compound & symmetry & system & theory & remark & result \\
\hline
LaVO$_4$ & I4$_1$/amd & temperature: 300 & Boltzmann equation in PET-MAD, on a structure that the potential relaxed and DFT didn't & - & relative coherence contribution to the lattice thermal conductivity at 300 K (BTE, machine-learned potential) 4.43 %; Γ$_{4ph}$/Γ$_{total}$ of heat-carrying modes (300 K, BTE, ML potential) 11.7 %; κ-weighted median phonon MFP (MLIP, BTE, 300 K) 32.0 nm; BTE-calculated a-axis lattice thermal conductivity κ$_L$ at T = 300 K using a machine learning potential (MLP) 5.82 W/m-K; MLIP-BTE κ$_l$ ∥ b at 300 K 5.82 W/m-K; κ$_{ph}$ ∥ c (300 K, BTE, ML potential) 10.15 W/m-K \\
PtAu$_{15}$ & P$\bar{6}$m2 & - & r²SCAN & - & mean net atomic charge of Pt from Bader analysis -0.13 e; mean net atomic charge of Au from Bader analysis 0.01 e \\
BaCaIn2Sn2 & P-3m1, #164 & - & r²SCAN & - & total DOS at the Fermi energy calculated with SOC 0.36 per eV per atom \\
AgCoS$_2$ & R$\bar{3}$m & - & r²SCAN & - & Ag root mean square displacement (1D RMSD) at 0 K 0.052 Å; Co root mean square displacement (1D RMSD) at 0 K 0.036 Å; S root mean square displacement (1D RMSD) at 0 K 0.045 Å \\
KTlSr$_2$Br$_6$ & R3 & - & r2SCAN+rVV10 shifted to the HSE06 gap & - & energy at which direct absorption first reaches 1 per micrometre 5.07 eV; calculated optical absorption onset relative to E$_g$ 0.03 eV; energy at which direct absorption first reaches 10 per micrometre 5.46 eV; absorption coefficient at 589 nm from direct transitions 0.00 per μm; ideal solar cell efficiency η (thickness L = 0.5 μm, direct absorption) 0.0 % \\
Zr$_2$WSi$_6$ & C222 & - & r²SCAN & - & calculated density 6.426 g/cc; mean NN distance 2.582 Å; lattice parameter along the a axis 4.851 Å; lattice parameter b 8.513 Å; c lattice constant 6.692 Å; average of the 10 shortest interatomic distances from the W site 2.733 Å \\
Sr$_4$LaSe$_5$ & I4/mmm & - & r2SCAN+rVV10 & - & T$_{vis}$ of a 10 nm film 92 %; bandwidth of hyperbolic dispersion 0.38 eV; average interband ε₂ between 800 and 2500 nm 3.2 \\
Nb$_5$Te$_4$ & I4/m & - & r²SCAN & - & abs. cross section per particle volume (small sphere in water, 400–700 nm) 15 μm²/μm³; abs. cross section per particle volume (small sphere in water, 700–1350 nm) 6.5 μm²/μm³ \\
phosphorene/GaTe vdW heterojunction & - & - & r2SCAN+rVV10 & - & interfacial binding energy (E$_b$) 15.4 meV/Å^2; vdW gap width 3.65 Å; interface dipole potential step 0.129 eV \\
Cr$_2$InTaO$_6$ & R3 & - & PBEsol & - & formation energy from the elements -1.89 eV per atom \\
Sr$_2$NiPdP$_2$ & P$\bar{6}$m2 & - & r²SCAN & metallic, and in good metals electrons carry most of the heat & B/G ratio 2.07; longitudinal wave velocity 5.05 km/s; transverse speed of sound 2.74 km/s; average sound speed v$_{avg}$ 3.05 km/s; Debye temperature θ$_D$ 329 K; κ$_L$,min 0.77 W/m-K \\
Cu2ScCrO4 & P-3m1 & at 600 K & r2SCAN+U & - & κ$_L$ along a in a single 100 nm grain 8.3 W/m-K; b-axis lattice thermal conductivity of a single 100 nm grain 8.3 W/m-K; intragrain lattice thermal conductivity along c for a grain size of 100 nm 11 W/m-K \\
Ba$_2$Pd$_2$In$_3$ & C2/m & - & r²SCAN & metallic, and in good metals electrons carry most of the heat & B/G ratio 2.53; longitudinal wave velocity 3.26 km/s; transverse speed of sound 1.66 km/s; average sound speed v$_{avg}$ 1.86 km/s; Debye temperature θ$_D$ 183 K; κ$_L$,min 0.40 W/m-K \\
SrLaMgRuO6 & P21 & - & r²SCAN & - & atomic volume 12.3 A^3/atom \\
tetragonal Mo$_2$N(001) on cubic SrS(100), lattice match 2 & - & - & r2SCAN+rVV10 & this method failed a lab check: work of separation & work of separation 0.931 J/m2 \\
YScTeO$_6$ & P$\bar{3}$1c & calculated at 300 K & r²SCAN & - & phonon frequency below which 50% of the heat is carried 72 cm^-1; phonon frequency below which 90% of the heat is carried 166 cm^-1 \\
Mg$_2$Cd$_2$TeSe$_3$ & Pm & - & r²SCAN & - & electron band mass 0.16 m_e \\
Ag$_2$GeTe$_2$Se & Cmc2$_1$ & keeping the Ag$_2$GeTe$_2$S lattice & PBEsol & without LO-TO splitting & highest optical phonon frequency at Γ 248 cm^-1 \\
W4NiGaC2 & P-6m2 & on the lattice of V4NiGaC2 & vdW-DF-cx & - & electronic density of states near the Fermi level (within about 0.2 eV) 0.747 states/eV per atom \\
Sr2PdTeO6 & C2/m & - & r²SCAN & - & mean net atomic charge of Sr from Bader analysis 1.63 e; mean net atomic charge of Pd from Bader analysis 0.88 e; mean net atomic charge of Te from Bader analysis 3.37 e; mean net atomic charge of O from Bader analysis -1.25 e \\
K$_4$CaU$_3$O$_{12}$ & Im$\bar{3}$m & - & r²SCAN & - & frequency ω of the strongest infrared-active mode 464 cm^-1; integrated intensity of the strongest infrared absorption band 13219 km/mol; ΣI_IR 23008 km/mol; highest polar LO phonon frequency 755 cm^-1 \\
Ti$_2$CN & P$\bar{3}$m1 & P$\bar{3}$m1 configuration, 33% heteroatomic pairs & WC & - & electronic density of states near the Fermi level (within about 0.4 eV) 0.330 states/eV per atom \\
pectolite (NaCa$_2$Si$_3$O$_8$(OH)) & - & p-type conduction & r2SCAN + SOC & The holes are so heavy that they may hop rather than move in bands, which the calculation assumes & peak relaxation-time-normalized power factor at 300 K 2.9 ×10¹⁰ W/(m K² s); peak relaxation-time-normalized power factor at 600 K 3.5 ×10¹⁰ W/(m K² s); peak relaxation-time-normalized power factor at 900 K 3.8 ×10¹⁰ W/(m K² s) \\
Zr$_4$SnC$_2$ & Cmcm & Mössbauer signal from 119Sn nuclei & r²SCAN & - & Sn Mössbauer isomer shift with respect to CaSnO$_3$ or SnO$_2$ 1.84 mm/s; Mössbauer quadrupole splitting of tin -0.84 mm/s; electric field gradient V$_{zz}$ at Sn 10.2 ×10²¹ V/m²; asymmetry parameter of the electric field gradient at Sn 0.14 \\
Li$_7$TaO$_6$ & R3 & +2.4% equibiaxial strain in (0001) & HSE06+BSE & - & binding energy E$_{bind}$ of the lowest momentum-direct exciton 1.876 eV; excitation energy of the lowest-lying bright excitonic state 4.217 eV; index of refraction at 589 nm (excitons included) 2.002 \\
RhPt$_2$Ga$_2$ & P$\bar{3}$m1 & - & r²SCAN & - & lightness (L*) 79; redness (a*) 0.00; yellowness (b*) 4; chroma C* 4 \\
MgGa$_2$GeN$_4$ & Pm & - & SevenNet-0 (machine-learned potential) & - & lowest zone-center optical phonon frequency (negative if imaginary) 130.2 cm^-1 \\
Tl3Y3NpSe8 & R-3m & - & r2SCAN+rVV10 & - & spacing between the uppermost valence band and the next one of like spin 0.49 eV \\
Ba$_4$Cu$_2$O$_7$ & P2$_1$/c & calculated at 300 K & r²SCAN & - & κ$_L$ along a in a single 100 nm grain 2.4 W/m-K; b-axis lattice thermal conductivity of a single 100 nm grain 2.4 W/m-K; intragrain lattice thermal conductivity along c for a grain size of 100 nm 2.5 W/m-K \\
Mg2Pd4Pt2B & I4/mmm & - & r²SCAN & - & mean net atomic charge of Mg from Bader analysis 1.64 e; mean net atomic charge of Pd from Bader analysis -0.46 e; mean net atomic charge of Pt from Bader analysis -0.92 e; mean net atomic charge of B from Bader analysis 0.42 e \\
K$_3$Cu$_3$P$_2$ & R$\bar{3}$m & - & r2SCAN + SOC & The undoped crystal's own electrons and holes change the coefficient by 10 μV/K or more up to 10¹⁸ per cm³ at 900 K, and the second set's often at heavier doping and lower temperature too. Those values hang on the gap, and on giving electrons and holes the same relaxation time. r2SCAN usually makes a gap too narrow. HSE06 gives these bands a gap of 2.08 eV & intrinsic S$_{aa}$(900 K) -619 μV/K; intrinsic Seebeck coefficient along the c axis at 900 K -548 μV/K \\
InIBr & C2 & - & r2SCAN+rVV10 & - & electric field gradient V$_{zz}$ at I 56.4 ×10²¹ V/m²; asymmetry parameter of the electric field gradient at I 0.42; I quadrupolar coupling constant C$_Q$ (absolute value) 938 MHz; highest I NQR frequency 272 MHz; electric field gradient V$_{zz}$ at Br 32.5 ×10²¹ V/m²; asymmetry parameter of the electric field gradient at Br 0.46 \\